{"formula": "Mg2Cd2S3Se", "sg": "Pmm2, #25", "case": "under 3 GPa pressure", "xc": "r²SCAN", "calculated lowest direct band-gap energy E_dir [eV]": 2.465}
{"formula": "Ca2NbN3", "sg": "C2/c", "xc": "B1WC", "calculated lowest direct band-gap energy E_dir [eV]": 3.544}